At the DFT-LDA level, Nb8Pd (Fmmm) shows a calculated band gap of 0.00 eV.

At the r2SCAN+rVV10 level, orthorhombic Nb$_2$HfO$_7$ (Ima2) shows a calculated band gap of 2.90 eV.

At the HSE level, MnCr2Te6 (C2/m) shows a calculated band gap of 0.00 eV.

At the HSE level, rhombohedral SnCaTl$_2$O$_6$ (R3) shows a calculated band gap of 1.81 eV.

According to HSE, TlMnF6 (P-1) has a calculated band gap of 3.25 eV.

At the r2SCAN+rVV10 level, rhombohedral La$_8$Ge$_3$Te$_4$S (R-3m) shows a calculated band gap of 0.00 eV.

At the HISS+SOC level, cubic AlAu (P2$_1$3) shows a calculated band gap of 0.00 eV. Experiment gives AlAu (phase not stated) a band gap of 0 eV (metallic, no gap).

At the WC level, Cu3Au-type Pt$_3$V (uniaxial strain ε = -1.5% along [001]) shows a calculated band gap of 0.00 eV.